First-principles data

1. trigonal HfTi₂Se₆ (space group P3̄1m): HSE06 hybrid DFT calculated band gap of the monolayer 0.50 eV
2. tetragonal Bi₂O₂BrCl (space group P4mm): HSE06 hybrid DFT calculated band gap of the monolayer 3.52 eV
3. rhombohedral Sr₃HgBr₈ (space group R3̄m): HSE06 hybrid DFT calculated band gap of the monolayer 3.35 eV
4. monoclinic HfP₂S₈ (space group C2/m): HSE06 hybrid DFT calculated band gap of the monolayer 1.90 eV